compound	method	remark	result
CaAg(001) on a SnO(001) substrate	r²SCAN+rVV10	this method failed a lab check: work of separation	work of separation (WoS) 0.708 J/m²
Nb2C(201) on a Ba3P4(010) substrate	r²SCAN+rVV10	this method failed a lab check: work of separation	work of separation (WoS) 2.38 J/m²
Co2Si(100) on a HfN(100) substrate	r²SCAN+rVV10	-	work of separation (WoS) 4.48 J/m²; shortest nearest-neighbour distance across the interface 1.90 angstrom; work function difference (film minus the substrate) 1.86 eV
Sc2C(0001) on an IrGe(001) substrate	r²SCAN+rVV10	-	work of separation (WoS) 3.59 J/m²; shortest nearest-neighbour distance across the interface 2.50 angstrom; work function difference (film minus the substrate) -0.62 eV